At the r2SCAN+U level, NiO6SnTa (#102) shows an electron effective mass of 3.50 m_0. According to r2SCAN, a-Fe71B18Zr11 (remark: a learned potential made the glass) has a volumetric mass density of 7.245 g/cm³ and a ΔE_form of -0.009 eV per atom. According to r2SCAN, BaAuAl2Sn (I4mm) has a mean atomic volume of 24 Å^3/atom. At the r2SCAN level, CaGa3Th (#63) shows a free-carrier plasma frequency of 2.57 eV, a root-mean-square Fermi velocity of 3.73 ×10⁵ m/s, a ρλ of 29.9 ×10⁻¹⁶ Ω m², a min. plasma freq. of 1.34 eV, a maximum plasma energy ħω_p of 3.18 eV and a ρλ product along the best axis of 19.7 ×10⁻¹⁶ Ω m². According to HSE06, InSeTe (#14) has an ε_∞ of 11.6, a refractive index of 3.40, an optical anisotropy Δn of 1.085, a below-gap reflectance of 0.297 and an electronic polarizability volume of 17.1 Å³ per formula unit. According to r2SCAN, Ti4Cr2Ge3C3 (C2/c) has a (ρλ)_max (worst transport axis) of 34.5 ×10⁻¹⁶ Ω m². According to r2SCAN0, HgLu2Te4 (#227) has a net magnetization of 0.0 μB per atom. According to r2SCAN+SOC, Al10Ba3O20Pt (#12) has a spin splitting of the valence band of 0.00 meV, an α (VB spin splitting) of 0.00 eV Å, a conduction-band spin splitting of 0.00 meV and a spin-splitting coefficient α_CB of 0.00 eV Å. According to r2SCAN with HSE06 band edges, Al on Sn's site in SnGeO4 (I41md) (in the growth that favours it most) (remark: further charges may be stable) has a defect formation energy at the valence band maximum (q = -1) of 2.42 eV. According to HSE06, BaLa2O5V (#71) has a maximum absolute local magnetic moment on V (atomic-sphere integration) of 1.97 μ_B. At the r2SCAN+SOC level, holes in CdZnSeS (P3m1) shows a peak relaxation-time-normalized power factor at room temperature of 6.1 ×10¹⁰ W/(m K² s), a peak relaxation-time-normalized power factor at 600 K of 23 ×10¹⁰ W/(m K² s) and a peak relaxation-time-normalized power factor at 900 K of 45 ×10¹⁰ W/(m K² s). According to PBEsol, Cr2Rh (Fd-3m) has a mean atomic volume of 12 Å^3/atom.